Calculated properties

PdScZn₂ (No. 225); r²SCAN; interband contribution to ε_2 at 3 eV 7.2; interband contribution to ε_2 at 5 eV 9.9